Calculated properties

FeAl2O4 in I41/amd, no. 141
functional: r2SCAN+U
magnetic moment per formula unit: 0.00 μB

ZrAsTe in Immm, no. 71
functional: r2SCAN+D4
magnetic moment per formula unit: 0.00 μB